Compound & Space group & System & Theory & Remark & Result \\
\hline
tetragonal HgZnSe$_2$ & I$\bar{4}$2d & conduction electrons & r2SCAN + spin-orbit coupling & The undoped crystal's own electrons and holes change the coefficient by 10 μV/K or more up to 10¹⁸ per cm³ at 900 K, and the second set's often at heavier doping and lower temperature too. Those values hang on the gap, and on giving electrons and holes the same relaxation time. r2SCAN usually makes a gap too narrow. HSE06 gives these bands a gap of 0.92 eV & Seebeck coefficient at 600 K and a carrier concentration of 1e+18 cm⁻³ -222 μV/K; Seebeck coefficient at 600 K and a carrier concentration of 1e+19 cm⁻³ -90 μV/K \\
triclinic CeHf$_7$O$_{16}$ & P1 & conduction electrons & HSE06 + spin-orbit coupling & The electrons are so heavy that they may hop rather than move in bands, which the calculation assumes & Seebeck coefficient at 600 K and a carrier concentration of 1e+18 cm⁻³ -851 μV/K; Seebeck coefficient at 600 K and a carrier concentration of 1e+19 cm⁻³ -653 μV/K; Seebeck coefficient at 600 K and a carrier concentration of 1e+20 cm⁻³ -454 μV/K; Seebeck coefficient at 600 K and a carrier concentration of 1e+21 cm⁻³ -255 μV/K \\
monoclinic Hg$_2$CdSe$_3$ & Cc & positive charge carriers (holes) & r2SCAN + spin-orbit coupling & The undoped crystal's own electrons and holes change the coefficient by 10 μV/K or more up to 10¹⁹ per cm³ at 300 K, up to 10²⁰ at 600 K and up to 10²⁰ at 900 K, and the second set's often at heavier doping and lower temperature too. Those values, of which some even have their sign reversed, hang on the gap, and on giving electrons and holes the same relaxation time. r2SCAN can close a real gap & Seebeck coefficient at 600 K and a carrier concentration of 1e+18 cm⁻³ -57 μV/K; Seebeck coefficient at 600 K and a carrier concentration of 1e+19 cm⁻³ 31 μV/K; Seebeck coefficient at 600 K and a carrier concentration of 1e+20 cm⁻³ 198 μV/K; Seebeck coefficient at 600 K and a carrier concentration of 1e+21 cm⁻³ 92 μV/K \\
hexagonal Ca$_3$Ir(CN)$_3$ & P6$_3$/m & positive charge carriers (holes) & r2SCAN + spin-orbit coupling & The undoped crystal's own electrons and holes change the coefficient by 10 μV/K or more up to 10¹⁸ per cm³ at 600 K and up to 10¹⁹ at 900 K, and the second set's often at heavier doping and lower temperature too. Those values, of which some even have their sign reversed, hang on the gap, and on giving electrons and holes the same relaxation time. r2SCAN usually makes a gap too narrow. HSE06 gives these bands a gap of 1.43 eV & Seebeck coefficient at 600 K and a carrier concentration of 1e+18 cm⁻³ 793 μV/K; Seebeck coefficient at 600 K and a carrier concentration of 1e+19 cm⁻³ 608 μV/K; Seebeck coefficient at 600 K and a carrier concentration of 1e+20 cm⁻³ 409 μV/K; Seebeck coefficient at 600 K and a carrier concentration of 1e+21 cm⁻³ 208 μV/K \\
monoclinic Ag$_2$In$_2$Te$_3$S & C2 & positive charge carriers (holes) & HSE06 + spin-orbit coupling & - & Seebeck coefficient at 600 K and a carrier concentration of 1e+18 cm⁻³ 556 μV/K; Seebeck coefficient at 600 K and a carrier concentration of 1e+19 cm⁻³ 362 μV/K; Seebeck coefficient at 600 K and a carrier concentration of 1e+20 cm⁻³ 193 μV/K; Seebeck coefficient at 600 K and a carrier concentration of 1e+21 cm⁻³ 76 μV/K \\
rhombohedral thallium indium sulfide (TlInS$_2$) & R$\bar{3}$m & positive charge carriers (holes) & r2SCAN + spin-orbit coupling & The undoped crystal's own electrons and holes change the coefficient by 10 μV/K or more up to 10¹⁸ per cm³ at 900 K, and the second set's often at heavier doping and lower temperature too. Those values hang on the gap, and on giving electrons and holes the same relaxation time. r2SCAN usually makes a gap too narrow. HSE06 gives these bands a gap of 1.21 eV & Seebeck coefficient at 600 K and a carrier concentration of 1e+18 cm⁻³ 546 μV/K; Seebeck coefficient at 600 K and a carrier concentration of 1e+19 cm⁻³ 349 μV/K; Seebeck coefficient at 600 K and a carrier concentration of 1e+20 cm⁻³ 162 μV/K; Seebeck coefficient at 600 K and a carrier concentration of 1e+21 cm⁻³ 57 μV/K \\
P-copper tungsten sulfide & - & positive charge carriers (holes) & HSE06 + spin-orbit coupling & - & Seebeck coefficient at 600 K and a carrier concentration of 1e+18 cm⁻³ 706 μV/K; Seebeck coefficient at 600 K and a carrier concentration of 1e+19 cm⁻³ 508 μV/K; Seebeck coefficient at 600 K and a carrier concentration of 1e+20 cm⁻³ 314 μV/K; Seebeck coefficient at 600 K and a carrier concentration of 1e+21 cm⁻³ 142 μV/K \\
tetragonal indium(II) selenide (InSe) & I4/mmm & positive charge carriers (holes) & r2SCAN + spin-orbit coupling & The undoped crystal's own electrons and holes change the coefficient by 10 μV/K or more up to 10²⁰ per cm³ at 300 K, up to 10²⁰ at 600 K and up to 10²⁰ at 900 K, and the second set's often at heavier doping and lower temperature too. Those values, of which some even have their sign reversed, hang on the overlap, and on giving electrons and holes the same relaxation time. r2SCAN can close a real gap. HSE06 gives these bands a gap of 0.13 eV & Seebeck coefficient at 600 K and a carrier concentration of 1e+18 cm⁻³ -19 μV/K; Seebeck coefficient at 600 K and a carrier concentration of 1e+19 cm⁻³ -12 μV/K; Seebeck coefficient at 600 K and a carrier concentration of 1e+20 cm⁻³ 54 μV/K; Seebeck coefficient at 600 K and a carrier concentration of 1e+21 cm⁻³ 74 μV/K \\
BiSiSe3 & R-3 & electrons & r2SCAN + spin-orbit coupling & The undoped crystal's own electrons and holes change the coefficient by 10 μV/K or more up to 10¹⁸ per cm³ at 600 K and up to 10¹⁹ at 900 K, and the second set's often at heavier doping and lower temperature too. Those values hang on the gap, and on giving electrons and holes the same relaxation time. r2SCAN usually makes a gap too narrow. HSE06 gives these bands a gap of 0.72 eV & Seebeck coefficient at 600 K and a carrier concentration of 1e+18 cm⁻³ -430 μV/K; Seebeck coefficient at 600 K and a carrier concentration of 1e+19 cm⁻³ -254 μV/K; Seebeck coefficient at 600 K and a carrier concentration of 1e+20 cm⁻³ -124 μV/K; Seebeck coefficient at 600 K and a carrier concentration of 1e+21 cm⁻³ -73 μV/K \\
alpha-uranyl dihydroxide & - & positive charge carriers (holes) & HSE06 + spin-orbit coupling & - & Seebeck coefficient at 600 K and a carrier concentration of 1e+18 cm⁻³ 678 μV/K; Seebeck coefficient at 600 K and a carrier concentration of 1e+19 cm⁻³ 480 μV/K; Seebeck coefficient at 600 K and a carrier concentration of 1e+20 cm⁻³ 288 μV/K; Seebeck coefficient at 600 K and a carrier concentration of 1e+21 cm⁻³ 134 μV/K \\
rhombohedral Ba$_3$V$_2$Se$_8$ & R$\bar{3}$m & positive charge carriers (holes) & HSE06 + spin-orbit coupling & - & Seebeck coefficient at 600 K and a carrier concentration of 1e+18 cm⁻³ 553 μV/K; Seebeck coefficient at 600 K and a carrier concentration of 1e+19 cm⁻³ 355 μV/K; Seebeck coefficient at 600 K and a carrier concentration of 1e+20 cm⁻³ 166 μV/K; Seebeck coefficient at 600 K and a carrier concentration of 1e+21 cm⁻³ 84 μV/K \\
orthorhombic SrYAgTe$_2$S & Cmcm & positive charge carriers (holes) & r2SCAN + spin-orbit coupling & The undoped crystal's own electrons and holes change the coefficient by 10 μV/K or more up to 10¹⁸ per cm³ at 900 K, and the second set's often at heavier doping and lower temperature too. Those values hang on the gap, and on giving electrons and holes the same relaxation time. r2SCAN usually makes a gap too narrow. HSE06 gives these bands a gap of 1.39 eV & Seebeck coefficient at 600 K and a carrier concentration of 1e+18 cm⁻³ 565 μV/K; Seebeck coefficient at 600 K and a carrier concentration of 1e+19 cm⁻³ 369 μV/K; Seebeck coefficient at 600 K and a carrier concentration of 1e+20 cm⁻³ 189 μV/K; Seebeck coefficient at 600 K and a carrier concentration of 1e+21 cm⁻³ 53 μV/K \\
tetragonal LiSi$_2$B & P4$_2$/nmc & positive charge carriers (holes) & r2SCAN + spin-orbit coupling & - & Seebeck coefficient at 600 K and a carrier concentration of 1e+18 cm⁻³ 434 μV/K; Seebeck coefficient at 600 K and a carrier concentration of 1e+19 cm⁻³ 245 μV/K; Seebeck coefficient at 600 K and a carrier concentration of 1e+20 cm⁻³ 132 μV/K; Seebeck coefficient at 600 K and a carrier concentration of 1e+21 cm⁻³ 116 μV/K \\
orthorhombic Ca$_3$Ga$_2$As$_4$ & Pnnm & positive charge carriers (holes) & HSE06 + spin-orbit coupling & - & Seebeck coefficient at 600 K and a carrier concentration of 1e+18 cm⁻³ 452 μV/K; Seebeck coefficient at 600 K and a carrier concentration of 1e+19 cm⁻³ 264 μV/K; Seebeck coefficient at 600 K and a carrier concentration of 1e+20 cm⁻³ 124 μV/K; Seebeck coefficient at 600 K and a carrier concentration of 1e+21 cm⁻³ 58 μV/K \\
monoclinic BT2 (BaTi$_2$O$_5$) & C2/m & conduction electrons & HSE06 + spin-orbit coupling & - & Seebeck coefficient at 600 K and a carrier concentration of 1e+18 cm⁻³ -586 μV/K; Seebeck coefficient at 600 K and a carrier concentration of 1e+19 cm⁻³ -389 μV/K; Seebeck coefficient at 600 K and a carrier concentration of 1e+20 cm⁻³ -201 μV/K; Seebeck coefficient at 600 K and a carrier concentration of 1e+21 cm⁻³ -63 μV/K \\
orthorhombic Ba$_3$CaGe$_2$ & Ibam & conduction electrons & r2SCAN + spin-orbit coupling & The undoped crystal's own electrons and holes change the coefficient by 10 μV/K or more up to 10¹⁸ per cm³ at 300 K, up to 10¹⁹ at 600 K and up to 10²⁰ at 900 K, and the second set's often at heavier doping and lower temperature too. Those values hang on the gap, and on giving electrons and holes the same relaxation time. r2SCAN usually makes a gap too narrow. HSE06 gives these bands a gap of 0.33 eV & Seebeck coefficient at 600 K and a carrier concentration of 1e+18 cm⁻³ -90 μV/K; Seebeck coefficient at 600 K and a carrier concentration of 1e+19 cm⁻³ -182 μV/K; Seebeck coefficient at 600 K and a carrier concentration of 1e+20 cm⁻³ -100 μV/K; Seebeck coefficient at 600 K and a carrier concentration of 1e+21 cm⁻³ -66 μV/K \\
cubic double perovskite Ba$_2$ZnUO$_6$ & - & positive charge carriers (holes) & HSE06 + spin-orbit coupling & - & Seebeck coefficient at 600 K and a carrier concentration of 1e+18 cm⁻³ 758 μV/K; Seebeck coefficient at 600 K and a carrier concentration of 1e+19 cm⁻³ 560 μV/K; Seebeck coefficient at 600 K and a carrier concentration of 1e+20 cm⁻³ 362 μV/K; Seebeck coefficient at 600 K and a carrier concentration of 1e+21 cm⁻³ 174 μV/K \\
NaAlSi$_2$O$_6$ jadeite & - & conduction electrons & r2SCAN + spin-orbit coupling & - & Seebeck coefficient at 600 K and a carrier concentration of 1e+18 cm⁻³ -478 μV/K; Seebeck coefficient at 600 K and a carrier concentration of 1e+19 cm⁻³ -283 μV/K; Seebeck coefficient at 600 K and a carrier concentration of 1e+20 cm⁻³ -113 μV/K \\
cubic Cd$_3$ZnS$_4$ & P$\bar{4}$3m & conduction electrons & r2SCAN + spin-orbit coupling & - & Seebeck coefficient at 600 K and a carrier concentration of 1e+18 cm⁻³ -357 μV/K; Seebeck coefficient at 600 K and a carrier concentration of 1e+19 cm⁻³ -173 μV/K; Seebeck coefficient at 600 K and a carrier concentration of 1e+20 cm⁻³ -55 μV/K \\
triclinic C$_{12}$H$_2$AgBr$_2$N$_4$ & P$\bar{1}$ & conduction electrons & HSE06 + spin-orbit coupling & - & Seebeck coefficient at 600 K and a carrier concentration of 1e+18 cm⁻³ -65 μV/K; Seebeck coefficient at 600 K and a carrier concentration of 1e+19 cm⁻³ -403 μV/K; Seebeck coefficient at 600 K and a carrier concentration of 1e+20 cm⁻³ -275 μV/K; Seebeck coefficient at 600 K and a carrier concentration of 1e+21 cm⁻³ -66 μV/K \\
Mg2TeSe & P3m1 & electrons & r2SCAN + spin-orbit coupling & - & Seebeck coefficient at 600 K and a carrier concentration of 1e+18 cm⁻³ -396 μV/K; Seebeck coefficient at 600 K and a carrier concentration of 1e+19 cm⁻³ -206 μV/K; Seebeck coefficient at 600 K and a carrier concentration of 1e+20 cm⁻³ -67 μV/K \\
monoclinic AlWO$_4$ & C2/m & positive charge carriers (holes) & r2SCAN+U + spin-orbit coupling & The holes are so heavy that they may hop rather than move in bands, which the calculation assumes & Seebeck coefficient at 600 K and a carrier concentration of 1e+18 cm⁻³ 835 μV/K; Seebeck coefficient at 600 K and a carrier concentration of 1e+19 cm⁻³ 636 μV/K; Seebeck coefficient at 600 K and a carrier concentration of 1e+20 cm⁻³ 438 μV/K; Seebeck coefficient at 600 K and a carrier concentration of 1e+21 cm⁻³ 235 μV/K \\
β-tantalum oxide nitride & - & positive charge carriers (holes) & HSE06 + spin-orbit coupling & - & Seebeck coefficient at 600 K and a carrier concentration of 1e+18 cm⁻³ 794 μV/K; Seebeck coefficient at 600 K and a carrier concentration of 1e+19 cm⁻³ 596 μV/K; Seebeck coefficient at 600 K and a carrier concentration of 1e+20 cm⁻³ 399 μV/K; Seebeck coefficient at 600 K and a carrier concentration of 1e+21 cm⁻³ 210 μV/K \\
Ca4Ta2O9 & P-3c1 & electrons & HSE06 + spin-orbit coupling & The electrons are so heavy that they may hop rather than move in bands, which the calculation assumes & Seebeck coefficient at 600 K and a carrier concentration of 1e+18 cm⁻³ -811 μV/K; Seebeck coefficient at 600 K and a carrier concentration of 1e+19 cm⁻³ -613 μV/K; Seebeck coefficient at 600 K and a carrier concentration of 1e+20 cm⁻³ -415 μV/K; Seebeck coefficient at 600 K and a carrier concentration of 1e+21 cm⁻³ -222 μV/K \\